Computed values

According to TM, RhB2 [Pmmn] has a conventional cell volume (Z = 2) of 54.32 Å³ and a volume per atom of 9.053 Å³. According to r2SCAN meta-GGA, Gd5Rh11 [F-43m] has a unit cell volume of 3381 Å³ and a number of atoms in the cell of 192. At the r2SCAN+rVV10 level, RhAsS [P213] shows a conventional cell volume (Z = 4) of 194.2 Å³. According to MACE-MPA-0 (machine-learned potential), In2AlN3 [P3m1] has a volume of the conventional unit cell of 171.0 Å³ and a number of atoms in the cell of 12. According to DFT (PBEsol), In4AlP4As [I-4m2] has a unit cell volume of 496.2 Å³ and a number of atoms in the cell of 20. At the r2SCAN+U level, BiV5O10 [P1] shows a unit cell volume (Z = 4) of 730.9 Å³. At the PET-OMat-S (machine-learned potential) level, In3Ga2P5 [R3m] shows a conventional cell volume (hexagonal axes) of 725.9 Å³ and a number of atoms in the cell of 30. According to r2SCAN+rVV10, Sr2Ag2NiO2Se2 [I4/mmm] has a unit cell volume of 319.7 Å³ and a number of atoms in the cell of 18. At the MACE-MPA-0 (machine-learned potential) level, AsGaAl2N4 [Pm] shows a cell volume of 97.94 Å³, a number of atoms in the cell of 8 and a volume per atom of 12.24 Å³. At the r2SCAN meta-GGA level, Ta7Ni7B2P5 [Amm2] shows a unit cell volume of 514.1 Å³ and a number of atoms in the cell of 42. At the PBE+D3(BJ) level, rock-salt NaF [Fm-3m] shows a cell volume V of 98.85 Å³ and a number of formula units Z of 4. According to DFT (PBEsol), Sr4Mg2P3Cl3 [C2/m] has a cell volume V of 668.0 Å³ and a number of atoms in the cell of 24. At the r2SCAN meta-GGA level, Ti4Cu2In5 [P2/m] shows a volume of the unit cell (Z = 1) of 201.5 Å³ and a volume per atom of 18.32 Å³. At the SevenNet-0 (machine-learned potential) level, TaSn [P213] shows a volume of the unit cell of 163.8 Å³ and a number of formula units Z of 4. According to MACE-MPA-0 (machine-learned potential), Tl2BiAsSnS6 [P3] has a unit-cell volume (11 atoms) of 307.2 Å³. According to r2SCAN+rVV10, C9H12Cl2CuN4 [P-1] has a conventional cell volume (56 atoms) of 566.2 Å³. According to DFT (PBEsol), InAu2Al [P4/mmm] has a volume of the unit cell of 72.79 Å³, a number of formula units Z of 1 and a volume per atom of 18.20 Å³. According to r2SCAN meta-GGA, Cu2AlTe2I [I-4m2] has a cell volume V (12 atoms) of 329.3 Å³ and a volume per atom of 27.44 Å³. According to r2SCAN meta-GGA, TiNbMo2 [Imm2] has a cell volume of 130.4 Å³ and a number of atoms in the cell of 8. According to MACE-MPA-0 (machine-learned potential), LaIrGa3 [I4mm] has a conventional cell volume (10 atoms) of 204.2 Å³. At the r2SCAN+rVV10 level, YNiSb [F-43m] shows a volume of the conventional unit cell of 250.8 Å³ and a number of formula units Z of 4. According to DFT-LDA, MnCoNi2 [Pmmm] (remark: not the ground state) has a conventional cell volume of 40.51 Å³ and a number of formula units Z of 1. At the PBE+D3(BJ) level, NbVSe4 [P-6m2] shows a cell volume V (Z = 1) of 121.5 Å³. According to SevenNet-0 (machine-learned potential), FeMnF4 [Cmmm] has a unit-cell volume (12 atoms) of 160.2 Å³.